DFT results

Calculations on Na6OSe2 (space group P-3m1) with r²SCAN yield a mean Bader basin volume (Na) of 10.0 Å³, a mean Bader basin volume (O) of 24.0 Å³ and a mean Bader basin volume (Se) of 47.7 Å³.